Computed values

1. PbBi2Te4 (space group C2/m): r2SCAN+rVV10 cell volume V (Z = 2) 489.3 Å³, volume per atom 34.95 Å³
2. Ti4RhCu (space group Cmmm, no. 65): PET-MAD-S 1.6 (machine-learned potential) volume of the unit cell 183.4 Å³, number of atoms in the cell 12
3. NaLiGa3 (space group Cmcm, no. 63): DFT (r2SCAN) volume of the unit cell (Z = 4) 365.2 Å³
4. BaSrNi2Rh4In8 (space group P2/m, no. 10): DFT-PBEsol volume of the conventional unit cell 338.5 Å³, number of atoms in the cell 16
5. AuCu (space group I4_1/amd, no. 141): r2SCAN+D3(BJ)-ATM unit cell volume (Z = 4) 116.2 Å³
6. LaAgZnAs2 (space group P3m1, no. 156): DFT-PBE unit cell volume 115.8 Å³, number of atoms in the cell 5, volume per atom 23.15 Å³
7. Li2InPS4 (space group I-42m, no. 121): DFT (r2SCAN) unit cell volume (16 atoms) 341.1 Å³
8. Ba6N2Po3 (space group R-3c): r2SCAN+rVV10 volume of the conventional unit cell (hexagonal axes) 2318 Å³, number of formula units Z 6
9. GaTi2SiN5 (space group C2/c): DFT (r2SCAN) unit cell volume 754.6 Å³, number of formula units Z 8
10. TaSiC2 (space group P-4m2, no. 115): PET-OMat-S (machine-learned potential) cell volume V 49.60 Å³, number of formula units Z 1
11. C12H22O6Zn (space group P-1, no. 2): r2SCAN+rVV10 conventional cell volume (41 atoms) 351.4 Å³
12. CsLuGeS3 (space group P2_1/m, no. 11): r2SCAN+rVV10 volume of the unit cell (12 atoms) 338.3 Å³, volume per atom 28.19 Å³
13. SrPbSiGeO6 (space group Pmmm, no. 47): DFT-PBEsol conventional cell volume 106.2 Å³, number of formula units Z 1
14. CaZnGa3 (space group I-4m2, no. 119): DFT-PBEsol conventional cell volume (10 atoms) 187.3 Å³
15. Ga5PAs4 (space group Imm2, no. 44): GFN1-xTB (tight binding) cell volume 473.7 Å³, number of formula units Z 2
16. RuCoPtSi6 (space group Fmm2, no. 42): MACE-MPA-0 (machine-learned potential) unit-cell volume 530.1 Å³, number of atoms in the cell 36
17. BaY5Bi6 (space group C2/m, no. 12): r2SCAN+rVV10 cell volume 793.9 Å³, number of formula units Z 2
18. Ca2SnTeO7 (space group Imma, no. 74): hybrid DFT (HSE06) unit cell volume (44 atoms) 562.8 Å³
19. La2LuAlO6 (space group R-3, no. 148): DFT (r2SCAN) unit cell volume (hexagonal axes) 382.1 Å³, number of formula units Z 3
20. MoSi2N4 (space group R3m, no. 160): r2SCAN+rVV10 conventional cell volume (hexagonal axes) 215.5 Å³, number of atoms in the cell 21
21. MgHg4Se3Te2 (space group R3m, no. 160): AM05 unit cell volume (hexagonal axes, 30 atoms) 941.7 Å³
22. spinel Zr3N4: SCAN unit cell volume (56 atoms) 761.7 Å³
23. SnMo3Se3 (space group P6_3/m, no. 176): DFT (r2SCAN) unit cell volume 291.5 Å³, number of formula units Z 2, volume per atom 20.82 Å³
24. Y6Co2Bi (space group Immm, no. 71): DFT (r2SCAN) volume of the unit cell (36 atoms) 946.1 Å³